DFT results

r2SCAN+rVV10 run on monoclinic YK2SbTe4 in P2/m finished: volume of the conventional unit cell (8 atoms) = 280.7 Å³, volume per atom = 35.09 Å³
PET-OMAD-S (machine-learned potential) run on α-Ga finished: volume of the conventional unit cell = 152.6 Å³, number of atoms in the cell = 8
r2SCAN meta-GGA run on orthorhombic Ti2BiKO6 in Pmma finished: volume of the conventional unit cell (Z = 2) = 260.4 Å³, volume per atom = 13.02 Å³
r2SCAN meta-GGA run on PbTiO3 in R3m finished: volume of the conventional unit cell (hexagonal axes, Z = 3) = 188.1 Å³
PET-OMat-S+D3(BJ) (machine-learned potential) run on monoclinic Sb2S3 in C2/m finished: volume of the conventional unit cell (Z = 4) = 481.2 Å³
DFT (PBEsol) run on Cs2Ga2Br3Cl3 in P1 finished: volume of the conventional unit cell (10 atoms) = 364.8 Å³
PET-MAD-S 1.6 (machine-learned potential) run on tetragonal CuAgMg in P4/nmm finished: volume of the conventional unit cell (6 atoms) = 94.98 Å³, volume per atom = 15.83 Å³
DFT (PBE) run on trigonal TaCSi in P3212 finished: volume of the conventional unit cell (9 atoms) = 109.3 Å³
r2SCAN meta-GGA run on hexagonal Ni18Ge7Si2 in P-6m2 finished: volume of the conventional unit cell = 314.3 Å³, number of atoms in the cell = 27, volume per atom = 11.64 Å³
r2SCAN+D3(BJ) run on C8H7BrO2 in P-1 finished: volume of the conventional unit cell = 374.9 Å³, number of atoms in the cell = 36
r2SCAN meta-GGA run on B20 NiSi finished: volume of the conventional unit cell = 89.01 Å³, number of formula units Z = 4
r2SCAN meta-GGA run on cubic RuZrLiH6 in F-43m finished: volume of the conventional unit cell = 285.5 Å³, number of formula units Z = 4